Cs3Ac3PuO8 in R-3m | r²SCAN shifted to the HSE06 gap | onset of direct absorption at 1 per μm: 3.50 eV | computed onset above band gap: 0.31 eV | onset of direct absorption at 10 per μm: 5.80 eV | direct absorption at 589 nm: 0.00 per μm | efficiency of an ideal solar cell 0.5 μm thick by direct absorption: 0.7 %
Hf<sub>4</sub>NbFe<sub>5</sub> in P4/mmm, NM calculation | r²SCAN | density of states within about 0.4 eV of the Fermi level: 0.750 states/eV per atom
SrIr<sub>12</sub>B<sub>6</sub> in R-3m | r²SCAN | reflectance (450 nm): 55 % | reflectance (550 nm): 56 % | reflectance (633 nm): 57 % | reflectance (650 nm): 58 %
NbFeRuPt in Pmmm | r²SCAN | electrons per atom (filled shells, Pt 5d): 8.9 | band centre from the Fermi level (filled shells, Pt 5d): -4.12 eV
BaPd<sub>2</sub>P<sub>4</sub> in I4/mmm | r²SCAN+SOC (remark: The undoped crystal's own electrons and holes change the coefficient by 10 μV/K or more up to 10²¹ per cm³ at 300 K, up to 10²¹ at 600 K and up to 10²¹ at 900 K, and the second set's often at heavier doping and lower temperature too. Those values hang on the overlap, and on giving electrons and holes the same relaxation time. r2SCAN can close a real gap. HSE06 gives these bands no gap) | undoped Seebeck coefficient (300 K): 23 μV/K | undoped Seebeck coefficient (600 K): 32 μV/K | undoped Seebeck coefficient (900 K): 31 μV/K
LaBiInS4Cl in Cm | WC | mean electron effective mass: 0.49 electron masses
Sr<sub>2</sub>PdAu<sub>4</sub>Ge<sub>3</sub> in P-4m2 | r²SCAN | interband ε2 (0.5 eV): 64 | interband ε2 (0.75 eV): 32 | interband ε2 (1 eV): 27 | interband ε2 (1.25 eV): 16 | interband ε2 (1.5 eV): 13 | interband ε2 (2 eV): 16
BeZnCd4Se6 in Cm | PET-OMAD-S (machine-learned potential) | shear modulus (Hill average): 20.15 GPa | Young's modulus (Hill average): 53.94 GPa | Poisson's ratio (Hill average): 0.338 | longitudinal speed of sound in a polycrystal: 3.852 km/s | transverse speed of sound in a polycrystal: 1.904 km/s | elastic Debye temperature: 218.1 K
Ni5Al3 in Cmmm | r²SCAN | unscreened plasma energy of free electrons: 4.05 eV | least unscreened plasma energy over polarisations: 3.36 eV | lowest plasmon: 19.14 eV | plasmonic quality −ε1/ε2 at 633 nm: 0.50 | sunlight absorbed by an opaque piece: 39 % | daylight through a 10 nm film: 29 %
SbO<sub>2</sub>F in Cc, antimony self-interstitial | r²SCAN with HSE06 band edges (remark: further charges may be stable) | emission width at 300 K (electron capture at charge +4): 0.54 eV
Y2Sb in I4/mmm | r²SCAN+rVV10 | shear modulus: 38.7 GPa | Young's modulus: 96.3 GPa | Poisson ratio: 0.24 | density: 5.95 g/cm³ | hydrostatic bulk modulus: 61.7 GPa | universal anisotropy index: 0.32
Ba<sub>2</sub>LaMg<sub>9</sub> in R-3m | r²SCAN | interband ε2 (3 eV): 9.8 | interband ε2 (5 eV): 2.0